Simulation summary

[r²SCAN] CaAl2Sb2O7 (R32, No. 155), temperature: 600 K: lattice thermal conductivity (a) = 2.8 W/(m K), lattice thermal conductivity (b) = 2.8 W/(m K), lattice thermal conductivity (c) = 2.2 W/(m K)
[DFT-LDA] ordered Mg0.4Cd0.4Hg0.2Te (Cm, No. 8), +1% (001) biaxial strain: calculated smallest direct gap = 0.864 eV
[r²SCAN] Y5CuZn4 (P4/mmm, No. 123) (remark: metallic, and in good metals electrons carry most of the heat): bulk over shear modulus = 1.83, longitudinal sound speed = 4.49 km/s, transverse sound speed = 2.52 km/s, mean sound speed = 2.81 km/s, Debye temperature = 297 K, minimum lattice thermal conductivity = 0.67 W/(m K)
[r²SCAN] Y2RuAl3 (P63/mmc, No. 194): bulk modulus = 104 GPa